| formula | space group | theory | result |
|---|---|---|---|
| La4Ge2Bi | I-42d, No. 122 | r²SCAN | logarithmic volume derivative of the magnetic moment 7.32; bulk modulus (K) 47.8 GPa |
| Gd2Cr2C3 | C2/m | r²SCAN | logarithmic volume derivative of the magnetic moment 0.69; bulk modulus (K) 147 GPa |
| V2CoAl | I4/mmm, No. 139 | r²SCAN | logarithmic volume derivative of the magnetic moment 2.92; bulk modulus (K) 180 GPa |
| Co8MnS8 | Fm-3m | r²SCAN | logarithmic volume derivative of the magnetic moment 3.77; bulk modulus (K) 57.0 GPa |
| Fe3Pt | R-3m, No. 166 | r²SCAN | logarithmic volume derivative of the magnetic moment 0.36; bulk modulus (K) 200 GPa |
| Fe3Ni3Pt2 | Pmmm, No. 47 | r²SCAN | logarithmic volume derivative of the magnetic moment 0.47; bulk modulus (K) 209 GPa |
| Y2Sc2Ge2O | I4/mmm | r²SCAN | logarithmic volume derivative of the magnetic moment 0.44; bulk modulus (K) 96.3 GPa |
| CsYbCoS3 | Cmcm, No. 63 | r2SCAN+rVV10 | logarithmic volume derivative of the magnetic moment 0.13; bulk modulus (K) 31.9 GPa |
| La2FeSi | R3m, No. 160 | r2SCAN+rVV10 | logarithmic volume derivative of the magnetic moment 0.55; bulk modulus (K) 29.6 GPa |
| Bi6Ti3RuO18 | P1, No. 1 | r²SCAN | logarithmic volume derivative of the magnetic moment -0.43 |
| HfZrZn4 | F-43m, No. 216 | r²SCAN | logarithmic volume derivative of the magnetic moment 0.43; bulk modulus (K) 118 GPa |
| MnSn3Te4 | Cmmm, No. 65 | r2SCAN+rVV10 | logarithmic volume derivative of the magnetic moment 0.16; bulk modulus (K) 48.9 GPa |